Computed values

DFT-r2SCAN run on Nb2RhAl3 [P63/mmc], (10-11) surface, ending in half a plane of Rh over 2 Al finished: outer atoms move out from slab middle (Rh) = -0.37 Å
DFT-r2SCAN run on Co2Ir3 [R-3m], (0001)-oriented surface, top layer Ir, then Co, Ir and Co finished: outer atoms move out from slab middle (Ir) = -0.02 Å
r²SCAN+U run on Ba3CrO5 [I4/mcm], (100) surface, ending in Ba over 2 O (remark: The ionisation energy lies outside the usual range, so it may be wrong) finished: outer atoms move out from slab middle (Ba) = -0.35 Å
DFT-r2SCAN run on Ti3B4 [Immm], (001) surface, ending in Ti over B finished: outer atoms move out from slab middle (Ti) = -0.08 Å